Simulation summary

| crystal | space group | theory | result |
|---|---|---|---|
| Al5N3O3 | Pmm2 | r2SCAN | volume of the conventional unit cell (11 atoms) 123.9 Å³ |
| Mg5SSe4 | Immm | PBEsol | volume of the conventional unit cell 392.7 Å³; number of formula units Z 2 |
| cesium platinide | Fm-3m | PET-MAD-S 1.6+D3(BJ) (machine-learned potential) | volume of the conventional unit cell 512.9 Å³; number of formula units Z 4 |
| Ca3C3Se | Cmmm | r2SCAN | volume of the conventional unit cell 294.6 Å³; number of formula units Z 2 |
| C9H13F6N2O2PRu | P1 | r²SCAN+rVV10 | volume of the conventional unit cell 634.4 Å³; number of atoms in the cell 68 |
| Ba2MgRuO6 | Fm-3m | r2SCAN | volume of the conventional unit cell 522.8 Å³; number of formula units Z 4 |
| FePO3 | R3m | PET-OMat-S (machine-learned potential) | volume of the conventional unit cell (hexagonal axes) 203.3 Å³; number of atoms in the cell 15 |
| Li2Pt8Cu5 | P2/m | r2SCAN | volume of the conventional unit cell 411.9 Å³; number of atoms in the cell 30 |
| TiW | Cmmm | EAM (force field) | volume of the conventional unit cell 67.17 Å³; number of atoms in the cell 4 |
| Sr4Al3GaGe4 | P-6m2 | r2SCAN | volume of the conventional unit cell 303.9 Å³; number of formula units Z 1 |
| Ag2CdSiSe2S2 | C2 | r2SCAN | volume of the conventional unit cell 381.8 Å³; number of atoms in the cell 16 |
| Ca3Zr2O7 | Cmc21 | r2SCAN | volume of the conventional unit cell (48 atoms) 647.0 Å³; volume per atom 13.48 Å³ |
| ordered Sr0.5Ca0.5TiF5 | C2 | r²SCAN+rVV10 | volume of the conventional unit cell (28 atoms) 434.2 Å³ |
| Zr12Al5GaN6 | P-62m | PBEsol | volume of the conventional unit cell 384.9 Å³; number of atoms in the cell 24 |
| PbSiCSn | P3m1 | PET-MAD-S 1.6 (machine-learned potential) | volume of the conventional unit cell 256.6 Å³; number of formula units Z 3 |
| Ca3MoO6 | R3 | r2SCAN | volume of the conventional unit cell (hexagonal axes) 398.1 Å³; number of formula units Z 3 |